crystal; symmetry; system; observed; theory; remark; result
K2FeO6I; Fm-3m; -; -; HSE06 hybrid DFT; not the ground state; "calculated widest band gap in the vicinity of the Fermi level 1.744 eV; calculated energy of the lowest unoccupied state relative to the highest occupied state 1.744 eV; max. atomic spin moment ms 4.203 Bohr magnetons"
Cd₃HgTe₄; Pmm2, #25; Zn replacing Cd (site 2 of 2), 1/12 substitution; Cd0.75Hg0.25Te (alloy, F-43m): optical gap 1.15 eV (film, electrodeposited as x = 0.72, annealed at 300 C with Hg loss, optical absorption); AK13; -; "calculated widest band gap in the vicinity of the Fermi level 1.238 eV; calculated energy of the lowest unoccupied state relative to the highest occupied state 1.238 eV"
CsMnO6At; P312; neutral O vacancy, 27-atom cell; -; r2SCAN meta-GGA; -; "calculated widest band gap in the vicinity of the Fermi level 1.008 eV; calculated energy of the lowest unoccupied state relative to the highest occupied state 1.008 eV"
Ba4Ti3O10; Fmm2; As substituting for O (site 3 of 4), 1 in 20; -; GAM; -; "calculated widest band gap in the vicinity of the Fermi level 0.471 eV; calculated energy of the lowest unoccupied state relative to the highest occupied state 0.000 eV"